Calculated properties

| Compound | Symmetry | System | Theory | Remark | Result | observed |
|---|---|---|---|---|---|---|
| RbNaRhF6 | P312 | - | r2SCAN meta-GGA | - | shear modulus (VRH average) 7.14 GPa; VRH-averaged elastic modulus E 19.52 GPa; elastic tensor component C11 35.27 GPa; elastic tensor component C12 25.79 GPa; elastic tensor component C13 18.07 GPa; elastic tensor component C33 30.57 GPa | - |
| monoclinic GaLiI3 | P21/m | - | r2SCAN+rVV10 | - | DOS effective mass m_d* of the conduction band 2.0 m₀; N_C (300 K) 7e+19 cm⁻³; gap to the next-higher conduction band 0.23 eV; hole effective mass m_h* 2.7 m₀; m*_DOS,h 5.8 m₀; N_v at 300 K 3.5e+20 cm⁻³ | - |
| rhombohedral PaRbAs2 | R-3m | - | r2SCAN+rVV10 | - | convex hull distance ΔE_hull 0.0 meV/atom; E_coh 4.43 eV/atom; ρ_calc 6.24 g/cm³; formation energy with SOC -1.000 eV/atom | - |
| monoclinic ordered Cs1.5K0.5ThS3 | C2/m | - | HSE06 hybrid DFT | - | calculated E_g^dir 2.91 eV; calculated electronic band gap E_g with SOC included 2.87 eV; calculated E_g^dir (with SOC) 2.87 eV | - |
| Se70In19Sn11 glass | - | - | r2SCAN+rVV10 | a learned potential made the glass; its conductivities tend to be high | minimum thermal conductivity κ_min at 300 K from the Cahill model 0.31 W/(m·K); high-temperature k_min from the Cahill model 0.31 W/(m·K); v_L 2.53 km/s; S-wave velocity 1.37 km/s | - |
| CuNiSb | P4/nmm | on the lattice of RhNiSb | r2SCAN meta-GGA | - | phonon-induced electrical resistivity parallel to the basal plane at 300 K 18.03 μΩ·cm; ρ_ph(300 K) along c 19.05 μΩ·cm; electron-phonon coupling constant λ 0.405; electronic mean free path at T = 300 K 6.130 nm | - |
| cubic PaFrTe3 | Pm-3m | - | r2SCAN shifted to the HSE06 gap+SOC | - | optical absorption coefficient for vertical transitions at a wavelength of 589 nm 22 per μm; ideal PCE at 0.5 μm absorber thickness (direct transitions only) 13.8 % | - |
| AgCu4F7 | Imm2 | - | r2SCAN meta-GGA | - | energy offset ΔE to the next same-spin valence band 0.00 eV | - |
| monoclinic Al3Mo | C2/m | - | r2SCAN+SOC | The undoped crystal's own electrons and holes change the coefficient by 10 μV/K or more up to 10²⁰ per cm³ at 300 K, up to 10²¹ at 600 K and up to 10²¹ at 900 K, and the second set's often at heavier doping and lower temperature too. Those values, of which some even have their sign reversed, hang on the overlap, and on giving electrons and holes the same relaxation time. HSE06 gives these bands a gap of 0.09 eV | intrinsic σ/τ at 300 K 3.6 ×10¹⁸ per Ω m s; intrinsic σ/τ at 600 K 6.7 ×10¹⁸ per Ω m s; intrinsic σ/τ at 900 K 11 ×10¹⁸ per Ω m s | - |
| orthorhombic La2Sr2O5 | Cmce | - | HSE06 hybrid DFT | - | calculated E_g^dir 4.95 eV | - |
| orthorhombic AuTa5 (100) surface | Cmmm | 3.4 Å thick | HISS | - | calculated energy gap 0.0 eV | - |
| InAlSeS2 | Cmc21 | - | r2SCAN+rVV10 shifted to the HSE06 gap | - | long-wavelength limit of the optical refractive index n_∞ 2.46; optical dielectric constant 6.03; real refractive index (589 nm) 2.62; optical anisotropy Δn in the long-wavelength limit 0.069; birefringence at 589 nm 0.068; E_onset (direct absorption, α = 1/μm) 2.78 eV | - |
| trigonal Sn2K2Ge2O7 | P-3m1 | - | r2SCAN meta-GGA | - | in-plane (ab) electron effective mass 0.48 m₀; m_e*[001] 1.1 m₀ | - |
| tetragonal ordered Si0.5Ge0.5 | I-4m2 | - | r2SCAN meta-GGA | - | V/N 17 Å^3/atom | - |
| rhombohedral PbZnF6 | R-3 | +2% [1-100] uniaxial strain | HSE06 hybrid DFT | - | lowest optical-branch frequency at the BZ center (negative for an imaginary mode) 79.77 cm⁻¹ | - |
| rhombohedral TiMgN2 (10-14) surface | R-3m | - | r2SCAN+rVV10 | - | surface energy per unit area 1.4 J m⁻² | - |
| YGaAlAs3 | C2221 | - | r2SCAN meta-GGA | - | formation energy from the elements -0.7 eV/atom | - |
| MoSn2 | P6222 | neutral Sn vacancy, site 6f at 0.5 0 0.4, Sn-rich | r2SCAN meta-GGA | - | defect formation enthalpy ΔH_f 2.6 eV | - |
| Rb3Ag2AuCl6 | C2/m | - | r2SCAN meta-GGA | - | V/N 42 Å^3/atom | - |
| Cd5TeS4 | I-4m2 | - | HSE06 hybrid DFT | - | calculated E_g^dir 1.38 eV; ρ_calc 4.98 g/cm³; E_hull (compound itself excluded from the hull) 25 meV/atom | CdS0.8Te0.2 (alloy, wurtzite, P63mc): optical gap 2.0 eV (film, direct allowed transition, optical transmission) |
| cubic AgPdCaSr | F-43m | - | r2SCAN meta-GGA | - | CIE 1976 lightness 84; CIE a* 0.00; CIELAB b* (+ yellow, − blue) 18; chroma in the CIE L*a*b* colour space 18 | - |
| Mn2SSe2 | - | ultrathin sheet, 2L, parallel orientation, Se eclipsing Se | SOGGA | - | D(E) averaged from about 0.2 eV below to about 0.2 eV above E_F 0.456 states/eV per atom; near-E_F spin polarization 30.23 %; highest spin magnetic moment among all atomic sites 3.733 μB | - |
| ordered ZrSe1.5Te0.5 | - | neutral Zr vacancy (next to 4 Se and 2 Te) in a sheet, 24-atom supercell, elemental reference states | r2SCAN meta-GGA | - | defect formation enthalpy ΔH_f 5.7 eV | - |
| tetragonal AlIn2Sb3 | I4/mmm | - | HSE06 hybrid DFT | - | D(E) averaged from about 0.2 eV below to about 0.2 eV above E_F 0.534 states/eV per atom | - |